Calculated properties

formula  space group  case  theory  remark  result
cinnabar-type HgSe  -  -  r2SCAN, static, by perturbation theory  -  largest static d for like polarisations 32.49 pm/V; powder-averaged static d 22.42 pm/V
skutterudite RhSb3  -  free holes  HSE06 + spin-orbit coupling  -  Seebeck coefficient at 600 K (doping 1e+18 per cm³) 91 μV/K; Seebeck coefficient at 600 K (doping 1e+19 per cm³) 98 μV/K
BaCaGeO4  P21/m  electrons  HSE06 + spin-orbit coupling  -  highest power factor over relaxation time (300 K) 2.8 ×10¹⁰ W/(m K² s); highest power factor over relaxation time (600 K) 7.6 ×10¹⁰ W/(m K² s); highest power factor over relaxation time (900 K) 14 ×10¹⁰ W/(m K² s)
Ba8ZnHg3O12  P1, No. 1  -  DFT-HSE06  -  formation energy -1.97 eV per atom
LaCo2Sn2  P4/nmm, No. 129  -  DFT-r2SCAN  -  field gradient Vzz (La) 2.72 ×10²¹ V/m²; field gradient's asymmetry (La) 0.50; quadrupole coupling size (La) 13.5 MHz; highest NQR line (La) 2.83 MHz
LiCoAs  P4/nmm, No. 129  -  DFT-r2SCAN  -  unscreened plasma energy of free electrons 3.19 eV; sunlight absorbed by an opaque piece 53 %; daylight through a 10 nm film 35 %; mean interband ε2 from 800 to 2500 nm 18
YPd2Sn  Fm-3m  -  DFT-PBEsol  -  lowest optical phonon at the zone centre (negative if imaginary) 66.06 cm⁻¹
La4ZrP5  I4, No. 79  -  r2SCAN+rVV10  -  mean Bader charge (La) 1.65 e; mean Bader charge (Zr) 1.87 e; mean Bader charge (P) -1.70 e
film of Ag(111) on La-ended La2SiO5(010)  -  -  r2SCAN+rVV10  -  spacing 2.42 Å
LuNbO4  P2/c, No. 13  interstitial oxygen  DFT-HSE06  further charges may be stable  transition level above valence band (+2/0) 0.78 eV; transition level below conduction band (+2/0) 4.19 eV; transition level above valence band (0/-2) 2.66 eV; transition level below conduction band (0/-2) 2.31 eV
Na2MgMnO4  P2/m  -  r2SCAN+U  -  mean Bader basin volume (Na) 7.5 Å³; mean Bader basin volume (Mg) 4.4 Å³; mean Bader basin volume (Mn) 7.0 Å³; mean Bader basin volume (O) 13.6 Å³
WAl2  P6422, No. 181  -  optB86b-vdW  -  density of states within about 0.2 eV of the Fermi level 0.749 states/eV per atom
wurtzite GaAs  -  arsenic-on-gallium antisite, in the growth environment that most promotes this defect  r2SCAN with HSE06 band edges  further charges may be stable  formation energy with Fermi level at valence band top (charge +2) 0.77 eV; formation energy with Fermi level at valence band top (charge +1) 0.96 eV; formation energy with Fermi level at valence band top (charge 0) 1.56 eV
β′-MoO3  P21/c, No. 14  lutetium substituting for molybdenum (site 1 of 2), 1 out of 8  vdW-DF2  doubtful: it includes the strain energy of another functional's geometry  substitution energy 1.63 eV
Ba2PtAuZn6  Fm-3m  -  DFT-r2SCAN  -  spin polarisation at Fermi level 28 %
NaInGe  F-43m, No. 216  -  DFT-r2SCAN  -  electrons per atom (filled shells, Ge 4p) 3.2; band centre from the Fermi level (filled shells, Ge 4p) -2.52 eV
amorphous Sc2O3  -  Y on Sc's site  DFT-HSE06  this method failed its lab check; a learned potential made the glass; the carrier often lies away from the defect  standard deviation over sites of the transition level above valence band (+1/0) 0.16 eV; standard deviation over sites of the transition level above valence band (0/-1) 0.20 eV
Rb2PbBr4  Pbam, No. 55  -  r2SCAN+rVV10  -  nearest neighbours (Pb–Br) 2.98 Å; nearest neighbours (Rb–Br) 3.36 Å
LiRaYS3  Cmcm, No. 63  -  DFT-r2SCAN  -  mean on site force constant (Li) 63 N/m; mean on site force constant (Ra) 63 N/m; mean on site force constant (Y) 135 N/m; mean on site force constant (S) 92 N/m
BaGaAl  P4/nmm  -  MACE-MPA-0 (machine-learned potential)  -  formation energy -0.38 eV per atom
La4MgAgPb2  P4/mmm, No. 123  superlattice period 1 + 1  PET-MAD-S 1.6 (machine-learned potential)  -  formation energy -0.50 eV per atom
BaPdGa  P-6m2, No. 187  -  HISS  -  bulk modulus 45 GPa
Pt4Cu3  R3, No. 146  neutral platinum vacancy (site 1 of 2), supercell size: 28 atoms, chemical potential limit: Cu-rich  DFT-r2SCAN  -  formation energy 1.26 eV
EuPdIn2  Cmcm  -  DFT-r2SCAN  -  log moment slope with log volume 0.00; hydrostatic bulk modulus 61.8 GPa
Cd5B3O9Cl  Cm, No. 8  neutral interstitial cadmium, 36 atoms per supercell, pure elements as reference  WC  doubtful: it includes the strain energy of another functional's geometry  formation energy 3.70 eV
RbZnScF6  Imma, No. 74  -  DFT-r2SCAN  -  electron mass (along a) 0.58 m_e; electron mass (along c) 0.59 m_e; electron mass (along b) 0.60 m_e
Sc3Pt4Zn  P4/mmm, No. 123  -  DFT-r2SCAN  -  nearest neighbours (Pt–Pt) 2.74 Å; nearest neighbours (Pt–Zn) 2.75 Å; nearest neighbours (Sc–Pt) 2.78 Å
Cs3Ti2S2Br7  Cmcm, No. 63  -  an independent-particle absorption spectrum (r2SCAN, shifted to HSE06's gap)  -  calculated height of the onset of absorption above the band gap 0.24 eV; birefringence at 589 nm 0.423; refractive index at 589 nm 2.30
Rh2IrS6  C2/m, No. 12  -  DFT-r2SCAN  metallic, and in good metals electrons carry most of the heat  bulk over shear modulus 1.70; longitudinal sound speed 5.73 km/s; transverse sound speed 3.29 km/s; mean sound speed 3.66 km/s; Debye temperature 429 K; minimum lattice thermal conductivity 1.1 W/(m K)
KMoTeO6  P-31c, No. 163  -  r2SCAN shifted to the HSE06 gap  -  calculated onset above band gap 0.30 eV; onset of direct absorption at 10 per μm 2.16 eV; direct absorption at 589 nm 0.00 per μm; efficiency of an ideal solar cell 0.5 μm thick by direct absorption 16.4 %
DyLuNi3P3O  P4/nmm, No. 129  -  DFT-r2SCAN  -  bulk modulus 133 GPa
Fe4CoSe8  C2/m, No. 12  -  DFT-r2SCAN  -  formation energy -0.26 eV per atom